Calculated properties

At the r2SCAN level, MgF2 in Pa-3 shows a highest polar longitudinal optical phonon frequency of 608 cm-1.

At the r2SCAN level, ScZrPd2 in Cmcm shows a plasma frequency ω_p of 3.81 eV, an rms Fermi velocity ⟨v_F²⟩^(1/2) of 3.82 ×10⁵ m/s, an electrical resistivity times electron MFP of 13.8 ×10⁻¹⁶ Ω m², a minimum plasma frequency of 2.93 eV, a largest principal value of ω_p of 4.53 eV and an electrical resistivity times electron mean free path (ρ·λ) for transport along the best axis of 10.4 ×10⁻¹⁶ Ω m².

According to r2SCAN, Pt5AlSb in P4/mmm has a mean atomic volume of 16.4 Å³ per atom.

According to r2SCAN, YSc2Zn2 in P4/mbm has a real part of the dielectric function at 633 nm of -6.1 and an imaginary dielectric function ε_2(633 nm) of 10.

At the r2SCAN level, Cu12ZnGe3 in P4/mmm shows a lightness in the CIE L*a*b* color space of 89, a CIELAB red-green coordinate a* of 0.00, a b* value of 23 and a C* of 23.

According to r2SCAN, ZnPtTaO6 in P4_2nm has a mean atomic volume of 11.2 Å³ per atom.

At the r2SCAN level, ZrSi2O6 in C2/c shows a magnetic moment of 0.00 μB per atom.

According to r2SCAN+DMFT at 600 K with a fixed double counting, paramagnetic, Ni2PtGa in P4/mmm (double counting: fixed, kelvin: 600) has a charge gap of the paramagnetic DMFT solution of 0.0 eV.

According to PBEsol, RuAuO3 in Pmmm has a wavenumber of the lowest-lying optical phonon at the Brillouin zone centre (negative if imaginary) of 127.5 cm-1.

According to r2SCAN with HSE06 band edges, P replacing S in AgTaS3 in Cmcm (8f (0, 0.33, 0.57), growth conditions giving the lowest defect formation energy) (remark: further charges may be stable) has an energy of formation for net charge +2 with the electron chemical potential at the VBM of 2.51 eV, an energy of formation for net charge +1 with the electron chemical potential at the VBM of 1.76 eV and an energy of formation for net charge -1 with the electron chemical potential at the VBM of 2.43 eV.

According to PET-MAD-S 1.6 (machine-learned potential), Fr2PdH6 in Fm-3m has a formation energy from the elements of -0.23 eV/atom.

According to r2SCAN, PuWC2 in Pnma has a formation energy from the elements of -0.29 eV/atom.

According to r2SCAN+rVV10 shifted to the HSE06 gap, Ag2MnSiSe4 in Pmn2_1 has a static refractive index n(0) of 2.56, an electronic part of the relative permittivity (ε_el) of 6.54, an index of refraction at 589 nm of 2.83, a Δn (long-wavelength limit) of 0.097, a Δn(589 nm) of 0.067 and a lowest photon energy with direct absorption coefficient α_dir ≥ 1 μm⁻¹ of 2.18 eV.

According to HSE06, a S-site vacancy in argyrodite Ag7PS6 (Wyckoff site 4a, x = 0.97, y = 0.97, z = 0.97) has a (2+/0) defect level above the top of the valence band of 0.80 eV and a (2+/0) defect level below the bottom of the conduction band of 1.16 eV.

At the r2SCAN+U level, ZnFeNpO6 in P-31c shows a theoretical lowest direct bandgap of 0.95 eV and a theoretical band gap in the presence of spin-orbit coupling of 0.78 eV.

At the SevenNet-l3i5 (machine-learned potential) level, ordered CuAl0.5In0.5O2 in R-3m shows a formation energy from the elements of -1.52 eV/atom.